DFT results

We ran r²SCAN+rVV10 on K3NbSe4 (Pnma) and found that its bulk modulus is 19 GPa. We ran r²SCAN on TiPrNaO4 (P4/nmm) and found that its bulk modulus is 125 GPa.